DFT results

BaUSi2O8 (Cmcm, #63)
functional: r2SCAN
smallest cell that fits Si(001) within 2%: 89 Å²
strain at the best simple match to Si(001): 4.4 %